compound	symmetry	theory	result
Eu2OCl3	C2/m	DFT-r2SCAN	formation energy relative to the convex hull 12 meV per atom; E_coh per atom 4.70 eV/atom; N(EF) 1.58 per eV per atom; bare Sommerfeld coefficient 22.38 mJ/(mol K²); density 4.79 g/cm³
BaPdZn6	P4/mmm	DFT-r2SCAN	formation energy relative to the convex hull 131 meV per atom; E_coh per atom 2.09 eV/atom; N(EF) 0.46 per eV per atom; bare Sommerfeld coefficient 8.72 mJ/(mol K²); density 6.64 g/cm³
Mg2CuAu5	Pbam, No. 55	DFT-r2SCAN	formation energy relative to the convex hull 17 meV per atom; E_coh per atom 3.42 eV/atom; N(EF) 0.30 per eV per atom; bare Sommerfeld coefficient 5.68 mJ/(mol K²); density 13.74 g/cm³; SOC-corrected formation energy -0.376 eV/atom
YPdCuSi2	I-4m2, No. 119	DFT-r2SCAN	formation energy relative to the convex hull 0.0 meV per atom; E_coh per atom 5.10 eV/atom; N(EF) 0.31 per eV per atom; bare Sommerfeld coefficient 3.70 mJ/(mol K²); density 6.42 g/cm³
La3Pd2Au	R-3c	DFT-r2SCAN	formation energy relative to the convex hull 102 meV per atom; E_coh per atom 4.66 eV/atom; N(EF) 0.88 per eV per atom; bare Sommerfeld coefficient 12.48 mJ/(mol K²); density 8.08 g/cm³; SOC-corrected formation energy -0.765 eV/atom
Sc2Mn5B4	Fmmm, No. 69	DFT-r2SCAN	formation energy relative to the convex hull 169 meV per atom; E_coh per atom 4.77 eV/atom; N(EF) 0.40 per eV per atom; bare Sommerfeld coefficient 10.3 mJ/(mol K²); density 5.37 g/cm³
ScMnAl	Imma, No. 74	DFT-r2SCAN	formation energy relative to the convex hull 12 meV per atom; E_coh per atom 4.01 eV/atom; N(EF) 0.76 per eV per atom; bare Sommerfeld coefficient 5.34 mJ/(mol K²); density 3.99 g/cm³
SrAu5In	I-4m2	DFT-r2SCAN	formation energy relative to the convex hull 0.0 meV per atom; E_coh per atom 3.53 eV/atom; N(EF) 0.26 per eV per atom; bare Sommerfeld coefficient 4.27 mJ/(mol K²); density 13.57 g/cm³; SOC-corrected formation energy -0.483 eV/atom
SrZn2Ge2	P4/nmm, No. 129	DFT-r2SCAN	formation energy relative to the convex hull 0.0 meV per atom; E_coh per atom 2.92 eV/atom; N(EF) 0.22 per eV per atom; bare Sommerfeld coefficient 2.55 mJ/(mol K²); density 5.98 g/cm³
Ca2Pt3AuSn4	P-4m2, No. 115	DFT-r2SCAN	formation energy relative to the convex hull 60 meV per atom; E_coh per atom 4.49 eV/atom; N(EF) 0.38 per eV per atom; bare Sommerfeld coefficient 9.0 mJ/(mol K²); density 9.76 g/cm³; SOC-corrected formation energy -0.705 eV/atom
Ag4Mo2O9	P-1, No. 2	DFT-r2SCAN	formation energy relative to the convex hull 51 meV per atom; E_coh per atom 4.40 eV/atom; N(EF) 0.30 per eV per atom; bare Sommerfeld coefficient 10.8 mJ/(mol K²); density 6.47 g/cm³
Sr2YTe3	C2/m	r²SCAN+rVV10	formation energy relative to the convex hull 42 meV per atom; E_coh per atom 4.47 eV/atom; N(EF) 0.38 per eV per atom; bare Sommerfeld coefficient 5.40 mJ/(mol K²); density 5.33 g/cm³; SOC-corrected formation energy -1.836 eV/atom